With r2SCAN meta-GGA, we obtain for EuCa6 (space group R-3) (remark: another spin order may be lower) a magnetic moment of 7.85 μB/formula unit. Calculations on Ba<sub>16</sub>AgCu<sub>15</sub>O<sub>24</sub> (space group Cm, monoclinic) with r²SCANh yield a magnetic moment of 0.00 μB per formula unit. With r2SCAN meta-GGA, we obtain for FeMn<sub>2</sub>Pt (space group Pmmm, orthorhombic) (remark: not the ground state) a net moment m per formula unit of 9.57 Bohr magnetons. With r2SCAN meta-GGA, we obtain for Cu<sub>2</sub>In<sub>2</sub>HfSnO<sub>8</sub> (space group Imm2, orthorhombic) a magnetic moment per formula unit of 0.34 μB. With TASK, we obtain for Na2MnSiSe4 (space group P-4) a net moment m per formula unit of 0.00 Bohr magnetons. Calculations on Ca<sub>2</sub>Mg<sub>2</sub>ThGe<sub>3</sub>O<sub>12</sub> (space group Ibca, orthorhombic) with r2SCAN meta-GGA yield a net magnetic moment of 0.00 μB per formula unit. With r²SCAN+U, we obtain for Ba<sub>4</sub>Mo<sub>3</sub>O<sub>10</sub> (space group I4/mmm, tetragonal) a net magnetic moment of 0.00 μB/formula unit. With r2SCAN meta-GGA, we obtain for Sr<sub>2</sub>NH<sub>2</sub>(NH<sub>2</sub>) (space group Imm2, orthorhombic) a magnetic moment per formula unit of 0.00 μB. Calculations on Co5Pd3SiGe3 (space group P3m1) with DFT (PBEsol) (remark: another spin order may be lower) yield a total spin moment per formula unit of 1.53 μB. Calculations on FeCoNi (space group C2/m, monoclinic) with DFT-LDA (remark: doubtful; another spin order may be lower) yield a net magnetic moment of 3.29 μB/formula unit. Calculations on CoFe<sub>2</sub>S<sub>6</sub> (space group Pnnm, orthorhombic) with r²SCAN+rVV10 yield a net magnetic moment of 1.00 μB per formula unit. Calculations on Na<sub>2</sub>SbOF<sub>5</sub> (space group Pmn2<sub>1</sub>, orthorhombic) with r²SCAN+rVV10 yield a total magnetic moment of 0.00 μB per formula unit. With r²SCAN+rVV10, we obtain for Li<sub>6</sub>SiO<sub>4</sub>Cl<sub>2</sub> (space group F-43m, cubic) a net magnetic moment of 0.00 μB/formula unit. With r2SCAN meta-GGA, we obtain for HfSnO<sub>3</sub> (space group R3m, rhombohedral) a magnetic moment of 0.00 μB/formula unit. Calculations on BeIn<sub>2</sub>Se<sub>4</sub> (space group I-42m, tetragonal) with r2SCAN meta-GGA yield a net magnetic moment of 0.00 μB per formula unit. With r²SCAN+rVV10, we obtain for Cs<sub>2</sub>AgBi (space group Cmme, orthorhombic) a magnetic moment of 0.00 μB/formula unit. With r2SCAN meta-GGA, we obtain for LaRhCuSn<sub>2</sub> (space group P4/nmm, tetragonal) a magnetic moment per formula unit of 0.00 μB. Calculations on Li<sub>3</sub>Ni<sub>4</sub>SnO<sub>8</sub> (space group C2/m, monoclinic) with r2SCAN meta-GGA yield a total magnetic moment of 3.00 μB/formula unit. With r2SCAN meta-GGA, we obtain for Zn<sub>2</sub>Sn<sub>2</sub>As<sub>3</sub>N (space group C2, monoclinic) a net magnetic moment of 0.00 μB/formula unit. Calculations on MnPtF6 (space group R-3) with DFT-LDA yield a total magnetic moment of 0.00 μB per formula unit. With r2SCAN meta-GGA, we obtain for MnFeGe<sub>2</sub> (space group Pmm2, orthorhombic) (remark: the magnetic order is undecided) a magnetic moment per formula unit of 0.00 μB. Calculations on CsSr<sub>2</sub>I<sub>5</sub> (space group Cmcm, orthorhombic) with HSE06 hybrid DFT yield a net moment of 0.00 μB/formula unit. With HSE12s, we obtain for PtFe<sub>5</sub> (space group P-1, triclinic) (remark: doubtful: the cell isn't fully relaxed; another spin order may be lower) a total magnetic moment per formula unit of 16.60 μB. With r2SCAN meta-GGA, we obtain for Tl<sub>3</sub>PS<sub>6</sub> (space group C2, monoclinic) a net moment m per formula unit of 0.00 Bohr magnetons. Calculations on ScNi<sub>2</sub>Ge<sub>3</sub> (space group I4/mmm, tetragonal) with r2SCAN meta-GGA yield a net moment per formula unit of 0.00 μB. With r2SCAN meta-GGA, we obtain for CaTi(BO<sub>3</sub>)<sub>2</sub> (space group R-3, rhombohedral) a net magnetic moment of 0.00 μB/formula unit. Calculations on ZrNbWN5 (space group P4/mmm) with r2SCAN meta-GGA yield a magnetic moment of 0.00 μB per formula unit. With r²SCAN+rVV10, we obtain for NdCuS<sub>2</sub> (space group P2<sub>1</sub>/c, monoclinic) (remark: 4f moments left out) a total spin moment per formula unit of 0.00 μB. Calculations on EuSrAsI (space group R3m, rhombohedral) with DFT (PBEsol) (remark: another spin order may be lower) yield a magnetic moment of 6.99 μB/formula unit. Calculations on LuSbO<sub>4</sub> (space group P2<sub>1</sub>/c, monoclinic) with DFT (PBE) yield a magnetic moment of 0.00 μB per formula unit. With PBE+U, we obtain for Ni<sub>3</sub>Ga<sub>4</sub>B<sub>3</sub>O<sub>15</sub> (space group P1, triclinic) (remark: another spin order may be lower) a net magnetic moment of 3.0 μB/formula unit. Calculations on Be<sub>3</sub>SiPS<sub>2</sub>Cl<sub>3</sub> (space group C222, orthorhombic) with r²SCAN+rVV10 yield a net magnetic moment of 0.00 μB per formula unit.